First-principles data

Measurements on BaO (Fm-3m) at ambient pressure find a Grüneisen parameter of 1.56, a heat capacity of 47.3 J/(mol K) (298.15 K) and a standard entropy of 70.42 J/(mol K) (298 K). Measurements on BaO (NaCl type, Fm-3m) find a linear thermal expansion coefficient of 12.8 10⁻⁶/K (mean coefficient on heating, labelled alpha-1000). We ran PET-OMAD-S (machine-learned potential) on rock-salt barium oxide (BaO) (at 1.5 GPa) and found that its linear CTE α_avg (300 K) is 14.87 ×10⁻⁶ K⁻¹, its mode-averaged Grüneisen parameter at T = 300 K is 1.831, its isobaric heat capacity at 300 K is 48.14 J/(mol K) and its S_298.15 is 73.20 J/(mol K).

When Y2SbP (space group P4/mmm) is calculated with PBEsol, the linear CTE α_avg (300 K) is 11.73 ×10⁻⁶ K⁻¹, the mode-averaged Grüneisen parameter at T = 300 K is 1.707, the isobaric heat capacity at 300 K is 96.76 J/(mol K) and the S_298.15 is 138.04 J/(mol K).

When rock-salt ScS (space group Fm-3m) is calculated with PBEsol, the linear CTE α_avg (300 K) is 12.16 ×10⁻⁶ K⁻¹, the mode-averaged Grüneisen parameter at T = 300 K is 1.829, the isobaric heat capacity at 300 K is 46.30 J/(mol K) and the S_298.15 is 52.90 J/(mol K).

When NaNbO3 (rhombic, Pbcm) is measured, the standard entropy is 117 J/(mol K) (298 K). We ran PET-OMAD-S (machine-learned potential) on rhombohedral sodium niobate (NaNbO3) (space group No. 161) and found that its linear CTE α_avg (300 K) is 9.239 ×10⁻⁶ K⁻¹, its mode-averaged Grüneisen parameter at T = 300 K is 1.107, its isobaric heat capacity at 300 K is 101.05 J/(mol K) and its S_298.15 is 106.95 J/(mol K).